Calculated properties

We ran r²SCAN+rVV10 with HSE06 band edges on a rhombohedral MoS<sub>2</sub>(0001)/InGaP<sub>2</sub>(112) [zincblende (110)] junction and found that its valence band offset (MoS<sub>2</sub> relative to InGaP<sub>2</sub>) is -0.176 eV and its conduction band offset (MoS<sub>2</sub> relative to InGaP<sub>2</sub>) is -0.546 eV.